Computed values

Task: estimate the r2SCAN meta-GGA result for Sc3SeS2 (P-3m1) (spin-orbit: if heavy).
Answer: logarithmic mean energy of the phonons that couple in r2SCAN, with any correction for spin-orbit coupling 15.3 meV, London penetration depth without defects 54 nm, coherence length without defects in r2SCAN, with any correction for spin-orbit coupling 59 nm, spread of the superconducting gap over the Fermi surface in r2SCAN, with any correction for spin-orbit coupling 49 % and product of λ and the phonons' mean square energy in r2SCAN, with any correction for spin-orbit coupling 279 meV²

Task: estimate the r2SCAN meta-GGA result for Ca2Rh3In (R-3m) (spin-orbit: if heavy).
Answer: logarithmic mean energy of the phonons that couple in r2SCAN, with any correction for spin-orbit coupling 10.6 meV, London penetration depth without defects in r2SCAN, with any correction for spin-orbit coupling 62 nm, coherence length without defects in r2SCAN, with any correction for spin-orbit coupling 448 nm, spread of the superconducting gap over the Fermi surface in r2SCAN, with any correction for spin-orbit coupling 73 %, product of λ and the phonons' mean square energy in r2SCAN, with any correction for spin-orbit coupling 72 meV² and thermodynamic critical field at 0 K 9 mT

Task: estimate the r2SCAN meta-GGA result for Nb8CuCd (P4mm) (spin-orbit: if heavy).
Answer: logarithmic mean energy of the phonons that couple in r2SCAN, with any correction for spin-orbit coupling 13.6 meV, London penetration depth without defects in r2SCAN, with any correction for spin-orbit coupling 50 nm, coherence length without defects 45 nm, spread of the superconducting gap over the Fermi surface in r2SCAN, with any correction for spin-orbit coupling 42 % and product of λ and the phonons' mean square energy in r2SCAN, with any correction for spin-orbit coupling 261 meV²